- Mg3ZnO4 in No. 166, +1.6% uniaxial strain parallel to [1-100]: GGA-PBEsol lowest optical phonon at the zone centre (negative if imaginary) 116.8 cm⁻¹, mean lattice thermal conductivity at 300 K 10.17 W/(m K), lattice thermal conductivity across the c axis at 300 K 12.65 W/(m K), lattice thermal conductivity along the c axis at 300 K 5.205 W/(m K), mean lattice thermal conductivity at 300 K with a single isotope of each element 10.55 W/(m K)